Computed values

r2SCAN gives Ag4ZnPd3O8 (C2/m) a Poisson ratio of 0.41, a density of 7.50 g/cm³, a hydrostatic bulk modulus of 122 GPa and a bulk over shear modulus of 5.35.